Simulation summary

crystal & symmetry & theory & result \\
\hline
DyBO$_3$ & P2$_1$2$_1$2$_1$ & r²SCAN & volume of the conventional unit cell 233.2 Å³; number of formula units Z 4 \\
Zn$_3$Pb$_3$S$_2$Se$_4$ & P3m1 & optB88-vdW & volume of the conventional unit cell 356.5 Å³; number of formula units Z 1 \\
antifluorite Li$_2$S & Fm$\bar{3}$m & GGA-PBE & volume of the conventional unit cell 186.0 Å³; number of formula units Z 4 \\
Pa$_9$Th & P4/nmm & r²SCAN & volume of the conventional unit cell 503.8 Å³; number of atoms in the cell 20 \\
ZnHfMg & I4mm & r²SCAN & volume of the conventional unit cell 113.2 Å³; number of atoms in the cell 6 \\
ZrRh$_2$Si & Cmcm & r²SCAN & volume of the conventional unit cell (Z = 4) 245.4 Å³ \\
SnAu$_6$La$_2$ & P$\bar{3}$m1 & r²SCAN & volume of the conventional unit cell (9 atoms) 203.9 Å³ \\
scheelite-type VScO$_4$ & I4$_1$/a & r²SCAN & volume of the conventional unit cell 249.9 Å³; number of formula units Z 4 \\
Al$_3$Ga$_4$NAs$_6$ & R3m & PET-MAD-S 1.6 (machine-learned potential) & volume of the conventional unit cell (hexagonal axes, 42 atoms) 880.4 Å³; volume per atom 20.96 Å³ \\
Pt$_6$CoFe$_5$ & Immm & r²SCAN & volume of the conventional unit cell (24 atoms) 331.8 Å³ \\
NiSrO$_2$ & C2/c & r²SCAN & volume of the conventional unit cell (Z = 4) 234.4 Å³ \\
YAsTe & P4/nmm & AM05 & volume of the conventional unit cell (6 atoms) 145.5 Å³ \\